Simulation summary

| Formula | Symmetry | Method | Result |
|---|---|---|---|
| Co2Ge3 | #15 | DFT (PBEsol) | cell volume V (20 atoms) 287.7 Å³ |
| NaCoP | #129 | r2SCAN meta-GGA | cell volume V 94.44 Å³; number of formula units Z 2 |
| Ga7Ge9Te8 | #160 | DFT-LDA | cell volume V (hexagonal axes, 72 atoms) 1910 Å³ |
| L12 Pd3Sn | #221 | DFT-LDA | cell volume V (4 atoms) 61.08 Å³ |
| Ag3InGa2Se6 | I-4 | r2SCAN meta-GGA | cell volume V (48 atoms) 1244 Å³ |
| Ba2SSe | #123 | MS2 | cell volume V 138.3 Å³; number of formula units Z 1 |
| ZrNi2Sb | P63/mmc | HSE06 hybrid DFT | cell volume V (8 atoms) 125.1 Å³; volume per atom 15.64 Å³ |
| α-Li2O | - | SevenNet-l3i5 (machine-learned potential) | cell volume V 100.7 Å³; number of atoms in the cell 12 |